Simulation summary

Crystal  Space group  Method  Logarithmic volume derivative of the magnetic moment  Bulk modulus B [GPa]
Y2Te  C2/m  r2SCAN+rVV10  2.31  57.6